SG4 predicts that GeMo<sub>3</sub>Nb<sub>3</sub>Sn (space group R3, No. 146) has a density of states within about 0.4 eV of the Fermi energy of 0.478 states/eV per atom.